Computed values

Task: estimate the r2SCAN+rVV10 result for trigonal SiO2 (01-11) covered by rhombohedral LiCoO2 (0001), coincidence cell 2.
Answer: work of separation 0.374 J m-2, shortest film–substrate distance 1.82 Å and interface dipole -3.19 eV

Q: What does r2SCAN+rVV10 give for tetragonal SrAu2O4 (100) covered by CrB-type NiB (111) (remark: this method failed a lab check: work of separation)?
A: The work of separation is 4.14 J m-2.

Task: estimate the r2SCAN+rVV10 result for cubic Y2O3 (110) covered by cubic BP (110).
Answer: work of separation 0.97 J m-2, shortest film–substrate distance 1.45 Å and interface dipole 2.42 eV

Q: What does r2SCAN+rVV10 give for tetragonal BaWO4 (001) covered by tetragonal SnF4 (001)?
A: The work of separation is 0.480 J m-2, the shortest film–substrate distance is 2.75 Å and the interface dipole is 0.149 eV.

Task: estimate the r2SCAN+rVV10 result for half-Heusler NdPdBi (110) covered by hexagonal Zn (0001) (remark: this method failed a lab check: work of separation).
Answer: work of separation 1.41 J m-2

Q: What does r2SCAN+rVV10 give for cubic PbTe (100) covered by β-BeO2H2 (001)?
A: The work of separation is 0.421 J m-2, the shortest film–substrate distance is 2.76 Å and the interface dipole is -0.863 eV.

Q: What does r2SCAN+rVV10 give for rhombohedral ZnPdF6 (01-12) covered by cubic YB12 (110) (remark: this method failed a lab check: work of separation)?
A: The work of separation is 4.29 J m-2.

Task: estimate the r2SCAN+rVV10 result for tetragonal HfO2 (100) covered by rhombohedral GeTe (11-20), coincidence cell 2.
Answer: work of separation 0.754 J m-2, shortest film–substrate distance 1.87 Å and interface dipole 1.25 eV

Q: What does r2SCAN+rVV10 give for orthorhombic CsS (101) covered by orthorhombic GdAlO3 (001), coincidence cell 3?
A: The work of separation is 0.726 J m-2, the shortest film–substrate distance is 2.79 Å and the interface dipole is 3.57 eV.

Task: estimate the r2SCAN+rVV10 result for palmierite-type Sr3V2O8 (0001) covered by SiO2 (101) (P41212).
Answer: work of separation 2.14 J m-2, shortest film–substrate distance 1.59 Å and interface dipole 5.39 eV

Q: What does r2SCAN+rVV10 give for P63mc GaN(10-10) on P21/m V2O5(001)?
A: The work of separation is 0.51 J m-2, the shortest film–substrate distance is 1.95 Å and the interface dipole is -1.56 eV.

Task: estimate the r2SCAN+rVV10 result for cubic GaAs (110) covered by cubic RbCl (110).
Answer: work of separation 0.267 J m-2, shortest film–substrate distance 2.32 Å and interface dipole -1.35 eV